Computed values

Formula & Symmetry & Theory & Result \\
\hline
ZnPo & P63mc & GAM & unit cell volume 144.0 Å³; number of atoms in the cell 4; volume per atom 36.00 Å³ \\
BaNi2GeP & Pnma & r²SCAN+rVV10 & unit cell volume (Z = 4) 386.6 Å³ \\
Sc2Nb2SnC3 & P63/mmc & PBEsol & unit cell volume (16 atoms) 223.4 Å³; volume per atom 13.96 Å³ \\
Pd3Rh & Pm-3m & MACE-MPA-0 (machine-learned potential) & unit cell volume 60.37 Å³; number of formula units Z 1 \\
HfZrCS & P-6m2 & PBEsol & unit cell volume 118.0 Å³; number of formula units Z 2 \\
GdNaS2 & R-3m & PBEsol & unit cell volume (hexagonal axes, Z = 3) 270.7 Å³ \\
AuPb4P2 & C2/m & rev-vdW-DF2 & unit cell volume 412.8 Å³; number of formula units Z 2 \\
V4Si2C & Pbam & r2SCAN & unit cell volume 170.9 Å³; number of atoms in the cell 14 \\
Ni7Ge2Si2 & P3m1 & PBEsol & unit cell volume (Z = 1) 127.9 Å³ \\
TiMo2SiN2 & P4mm & PET-OMat-S (machine-learned potential) & unit cell volume 73.18 Å³; number of atoms in the cell 6 \\
Sc5Co2In4 & Pbam & r2SCAN & unit cell volume 434.3 Å³; number of atoms in the cell 22 \\
Na2ScNpTe4 & P2/m & r²SCAN+rVV10 & unit cell volume 245.0 Å³; number of atoms in the cell 8 \\
LiTl2LuF6 & Fm-3m & HSE06 & unit cell volume 632.8 Å³; number of atoms in the cell 40; volume per atom 15.82 Å³ \\
BaCuSnTe4 & I-4 & PBE & unit cell volume 472.3 Å³; number of atoms in the cell 14 \\
Na3VO3Se & R3c & r²SCAN+rVV10 & unit cell volume (hexagonal axes, 48 atoms) 781.0 Å³ \\
HfSnO4 & Cmmm & PBE & unit cell volume (Z = 2) 151.9 Å³ \\